First-principles data

trigonal Sn3Si3C4Ge2 in P3m1 | rev-vdW-DF2 | volume of the unit cell: 198.6 Å³ | number of formula units Z: 1
orthorhombic SrSi2O5 in Pnma | r2SCAN+rVV10 | cell volume V: 433.9 Å³ | number of formula units Z: 4 | volume per atom: 13.56 Å³
CdIn6Cl8 in R-3 | r2SCAN+rVV10 | conventional cell volume (hexagonal axes): 1331 Å³ | number of formula units Z: 3
triclinic NaCr2Cl6 in P1 | r2SCAN+U | unit cell volume: 202.1 Å³ | number of formula units Z: 1
monoclinic Sb2TeSe2 in C2/m | r2SCAN+rVV10 | volume of the unit cell (Z = 4): 597.4 Å³ | volume per atom: 29.87 Å³
trigonal ordered Sn0.25Ge0.25Si0.5O2 in P3m1 | rigid-ion Morse (force field) | unit cell volume: 247.3 Å³ | number of atoms in the cell: 12 | volume per atom: 20.61 Å³
orthorhombic Pb4GeTe5 in Immm | DFT (PBEsol) | conventional cell volume: 637.8 Å³ | number of formula units Z: 2
monoclinic V5Te4 in C2/m | r2SCAN+rVV10 | volume of the conventional unit cell (Z = 2): 394.2 Å³ | volume per atom: 21.90 Å³
monoclinic TiNb3Co4Ni2Al2 in Cm | SevenNet-l3i5 (machine-learned potential) | unit cell volume: 319.1 Å³ | number of formula units Z: 2
GaTaO4 in Pna21 | PET-MAD-S 1.6 (machine-learned potential) | cell volume V: 255.3 Å³ | number of formula units Z: 4
tetragonal Y2BiO2 in I4/mmm | r2SCAN meta-GGA | cell volume V (10 atoms): 201.9 Å³ | volume per atom: 20.19 Å³
monoclinic ordered MgSiP0.5Sb1.5 in C2 | SevenNet-l3i5 (machine-learned potential) | volume of the conventional unit cell: 449.8 Å³ | number of atoms in the cell: 16
triclinic Li17Mg5Mn4N16 in P1 | r2SCANh | conventional cell volume: 421.3 Å³ | number of atoms in the cell: 42
hexagonal Sc2As in P-62m | optB88-vdW | cell volume V (Z = 3): 179.0 Å³
tetragonal YPdAlO4 in I4mm | DFT (PBE) | conventional cell volume (Z = 2): 179.0 Å³
Ba2Pt3Cu in R-3m | r2SCAN meta-GGA | unit cell volume (hexagonal axes, Z = 3): 376.8 Å³